First-principles data

When Pt₄Zn₄Ga₃ in Immm, #71 is calculated with r2SCAN, the energy above hull is 116 meV/atom, the cohesive energy is 3.84 eV/atom, the states at Fermi level is 0.37 per eV per atom, the unenhanced Sommerfeld coefficient is 9.7 mJ/(mol K²), the density is 12.15 g/cm³ and the formation energy with spin-orbit coupling is -0.447 eV/atom.

When BaS8 in P2/c is calculated with r²SCAN, harmonic, at constant volume, the harmonic heat capacity at 298 K by r2SCAN is 199.8 J/(mol K).

When Ti₃FeIr₂ in P4/mmm, #123 is calculated with PBEsol+DMFT, the electronic heat capacity coefficient γ is 11.994 mJ/(mol K²).

When Sr2Zn4GaAl3 in P-4m2 is calculated with r2SCAN, the energy above hull is 52 meV/atom, the cohesive energy is 2.61 eV/atom, the states at Fermi level is 0.37 per eV per atom, the unenhanced Sommerfeld coefficient is 8.7 mJ/(mol K²) and the density is 4.75 g/cm³.

When YNbAsO in P4/nmm, #129 is calculated with r2SCAN, the energy above hull is 93 meV/atom, the cohesive energy is 6.18 eV/atom, the states at Fermi level is 0.40 per eV per atom, the unenhanced Sommerfeld coefficient is 3.80 mJ/(mol K²) and the density is 6.41 g/cm³.

When C40 TaSi₂ is calculated with r2SCAN, the isochoric heat capacity (50 K) is 8.4 J/(mol K), the isochoric heat capacity (100 K) is 29.7 J/(mol K), the isochoric heat capacity (200 K) is 55.5 J/(mol K), the isochoric heat capacity (298 K) is 64.8 J/(mol K), the isochoric heat capacity (600 K) is 72.0 J/(mol K) and the isochoric heat capacity (1000 K) is 73.8 J/(mol K). Experiment gives TaSi2 (P6422) a heat capacity of 70.95 J/(mol K) (300 K, sample contains 1.30 wt% C).

We ran r2SCAN on MgRh6Al5 in Immm and found that its energy above hull is 0.0 meV/atom, its cohesive energy is 5.47 eV/atom, its states at Fermi level is 0.13 per eV per atom, its unenhanced Sommerfeld coefficient is 3.8 mJ/(mol K²) and its density is 8.04 g/cm³.

When Nb₂MnFe₂Al in Cmcm, #63 is calculated with PBEsol+DMFT, the electronic heat capacity coefficient γ is 102.36 mJ/(mol K²).